Calculated properties

| compound | space group | method | result |
|---|---|---|---|
| trigonal CdZn₂SeTe₂ | No. 156 | r2SCAN meta-GGA | cell volume V 172.2 Å³; number of atoms in the cell 6 |
| tetragonal iron(II) niobate | No. 136 | r2SCAN meta-GGA | unit cell volume (18 atoms) 207.2 Å³ |
| LaRu2Zn2C | P4/mmm | PET-OMAD-S (machine-learned potential) | unit-cell volume (Z = 1) 92.35 Å³ |
| monoclinic V₂WRuP₄ | No. 4 | r2SCAN meta-GGA | unit-cell volume (Z = 2) 219.5 Å³; volume per atom 13.72 Å³ |
| Ba4PdO6 | R-3c | DFT (PBE) | cell volume V (hexagonal axes, 66 atoms) 1173 Å³ |
| hexagonal BiHf₄S₃ | No. 187 | r2SCAN meta-GGA | unit cell volume (8 atoms) 150.6 Å³ |
| orthorhombic CsPdAs | No. 71 | r2SCAN meta-GGA | unit cell volume (Z = 4) 364.6 Å³ |
| cubic ZrFe₄Ir | No. 216 | r2SCAN meta-GGA | conventional cell volume (Z = 4) 328.3 Å³ |
| Ba3CaCuSi6O17 | Ama2 | r²SCAN+U | unit cell volume 1644 Å³; number of atoms in the cell 112; volume per atom 14.68 Å³ |
| triclinic Cd₂N₂Se₃S₃ | No. 1 | HSE06+D3(BJ) | cell volume V (10 atoms) 187.3 Å³; volume per atom 18.73 Å³ |
| orthorhombic Ge₂SnSiO₈ | No. 47 | r2SCAN meta-GGA | unit cell volume 115.9 Å³; number of formula units Z 1 |
| tetragonal Cd₅SSe₂Te₂ | No. 107 | PET-OMAD-S (machine-learned potential) | unit-cell volume 477.9 Å³; number of formula units Z 2 |